Computed values

1. lithium manganese iron oxide (LiMnFe2O4) (space group P1): r2SCAN+U maximum magnetic moment on an individual atom 4.16 μ_B, saturation magnetization 0.59 T, ferromagnetic stabilization energy relative to the lowest competing magnetic order -76 meV per magnetic atom
2. titanium(IV) oxide (space group Pnma): Buckingham (force field) (remark: doubtful: it relaxed to a cell whose proportions differ from the given one's by over 8%) ΔE vs. anatase 242.9 meV/atom
3. sodium lithium manganese oxide (NaLiMnO2) (space group P-4m2), start: HSE06: spin-polarised G0W0 from HSE06 height of the lowest empty d state above the conduction band bottom from one-shot GW on top of HSE06 3.20 eV
4. VZn3 intermetallic (space group P4/mmm), double counting: fixed, kelvin: 600: PBEsol+DMFT at 600 K with a fixed double counting, paramagnetic PM-state E_gap (DMFT) 0.0 eV, effective mass enhancement from dynamical mean-field theory 1.8, Sommerfeld coefficient γ per formula unit from DMFT 8.2 mJ/(mol K²), largest persistent on-site moment along one axis in the paramagnetic DMFT solution 0.9 μ_B, largest DMFT instantaneous local moment m_inst along the spin quantisation axis 2.24 μ_B
5. HfTiGe2O8 (space group Immm): RPBE hole effective mass m_h* harmonically averaged over directions 1.886 m₀
6. scandium gallium aluminum nitride (ScGaAl2N4) (space group P4mm): PBEsol elastic-constant Debye temperature T_D 914.8 K
7. magnesium metasilicate (space group C2/m), (001) surface, 22.2 Å film: PBE VBM depth below vacuum 6.02 eV
8. BaC6 (space group R-3m): r2SCAN net magnetic moment μ 0.00 μB per atom